DFT results

NbPdGa2 (space group P4/mmm) was studied in DFT-r2SCAN, where its energy above hull equals 90 meV/atom, its cohesive energy equals 4.50 eV/atom, its states at Fermi level equals 0.41 per eV per atom, its unenhanced Sommerfeld coefficient equals 3.92 mJ/(mol K²) and its density equals 9.14 g/cm³.